| Compound | Symmetry | Theory | Result |
|---|---|---|---|
| hexagonal VCoGe (vanadium cobalt germanide) | P63/mmc | MACE-MPA-0 (machine-learned potential) | cell volume V 74.22 Å³; number of formula units Z 2 |
| B11 TiAu | - | OFR2 | cell volume V (Z = 2) 66.16 Å³ |
| orthorhombic Al3 B1 Sb4 | Pmm2 | PBEsol | cell volume V (8 atoms) 209.6 Å³ |
| monoclinic Cs2NiRhS4 (cesium nickel rhodium sulfide) | P2/c | SevenNet-l3i5 (machine-learned potential) | cell volume V 362.6 Å³; number of formula units Z 2 |
| tetragonal MgGa2SnN4 (magnesium gallium tin nitride) | I-42m | r2SCAN | cell volume V (16 atoms) 201.4 Å³ |
| tetragonal Rb2TlNbS4 (rubidium thallium niobium sulfide) | I-4 | r²SCAN+rVV10 | cell volume V 532.0 Å³; number of formula units Z 2 |
| orthorhombic LaAuTe2 (lanthanum gold telluride) | Pnnm | r2SCAN | cell volume V (8 atoms) 280.4 Å³ |
| hexagonal Al4Pt2GaSi (aluminum platinum gallium silicide) | P-6m2 | HISS | cell volume V 125.7 Å³; number of atoms in the cell 8 |
| rhombohedral CaSc2Au4In intermetallic | R-3m | r2SCAN | cell volume V (hexagonal axes, Z = 3) 485.3 Å³; volume per atom 20.22 Å³ |
| rhombohedral zinc telluride | R3m | r2SCAN | cell volume V (hexagonal axes, Z = 12) 685.8 Å³ |
| monoclinic NaAuTe4 (sodium gold telluride) | P2/c | r²SCAN+rVV10 | cell volume V 384.2 Å³; number of formula units Z 2 |
| CuAu-type NaBi | - | rev-vdW-DF2 | cell volume V (2 atoms) 58.53 Å³ |
| tetragonal GaAlSb2 (gallium aluminum antimonide) | P-4m2 | LDA | cell volume V 114.0 Å³; number of formula units Z 1 |
| orthorhombic Cu2HfGe (copper hafnium germanide) | Cmcm | r2SCAN | cell volume V 237.0 Å³; number of atoms in the cell 16 |
| triclinic Ca2VN3 (calcium vanadium nitride) | P-1 | r²SCAN+rVV10 | cell volume V 166.7 Å³; number of atoms in the cell 12 |
| trigonal MoNiP8 (molybdenum nickel phosphide) | P-31c | PBEsol | cell volume V 287.4 Å³; number of formula units Z 2 |
| orthorhombic Mg2B (magnesium boride) | Pnma | PBEsol | cell volume V 178.1 Å³; number of formula units Z 4 |
| Bi | Im-3m | LDA | cell volume V (2 atoms) 60.15 Å³ |
| Hf2Co3Ni4 | C2/m | PBEsol | cell volume V 219.5 Å³; number of formula units Z 2 |
| hexagonal As2 Ca3 Hg3 P1 | P-6 | PET-MAD-S 1.6 (machine-learned potential) | cell volume V 211.3 Å³; number of atoms in the cell 9; volume per atom 23.47 Å³ |
| monoclinic Se1 Sn2 Te1 | C2/m | PBEsol | cell volume V 228.6 Å³; number of atoms in the cell 8 |
| monoclinic MoW5Pt2 intermetallic | C2/m | MACE-MPA-0 (machine-learned potential) | cell volume V (16 atoms) 252.7 Å³; volume per atom 15.80 Å³ |
| cubic Co4Mn3Al intermetallic | Im-3m | PBEsol | cell volume V (16 atoms) 177.3 Å³; volume per atom 11.08 Å³ |
| orthorhombic LaPtC2 (lanthanum platinum carbide) | Amm2 | r2SCAN | cell volume V 125.0 Å³; number of atoms in the cell 8 |
| Cd4Ge4As3P5 | Cm | PET-OMAD-S (machine-learned potential) | cell volume V 761.5 Å³; number of formula units Z 2; volume per atom 23.80 Å³ |
| hexagonal B1 O2 Sc3 | P63/mmc | r2SCAN | cell volume V 147.7 Å³; number of formula units Z 2 |
| alpha-divanadium pentoxide | - | PBEsol | cell volume V (14 atoms) 177.9 Å³; volume per atom 12.71 Å³ |
| orthorhombic As3 Ga4 N1 | Amm2 | r²SCAN-L | cell volume V 317.2 Å³; number of atoms in the cell 16; volume per atom 19.83 Å³ |
| tetragonal CdHgZn2Se4 (cadmium mercury zinc selenide) | I-4 | Stillinger-Weber (force field) | cell volume V 403.5 Å³; number of formula units Z 2; volume per atom 25.22 Å³ |
| Na4MgTe2BrCl | I4mm | PBE | cell volume V (Z = 2) 493.1 Å³ |
| rhombohedral Cd1 Ge1 O6 Si1 Zn1 | R3 | r2SCAN | cell volume V (hexagonal axes, 30 atoms) 306.3 Å³ |
| tetragonal CsZn2Sb2 (cesium zinc antimonide) | I4/mmm | r2SCAN | cell volume V 305.1 Å³; number of atoms in the cell 10 |